Compound  Symmetry  Case  Theory  Formation energy from the elements [eV per atom]
C$_{17}$H$_{19}$NO$_{3}$  P2$_{1}$  -  r2SCAN+rVV10  -0.18
Zr$_{2}$PdZn intermetallic  P4/mmm  -  r2SCAN meta-GGA  -0.43
Hf$_{x}$Si$_{1-x}$O$_{2}$ (x = 0.925)  P2$_{1}$/c  statistically disordered mixed crystal  r2SCAN meta-GGA  -3.69
CrFe$_{5}$Al$_{4}$ intermetallic  P4/mmm  -  SevenNet-l3i5 (machine-learned potential)  -0.33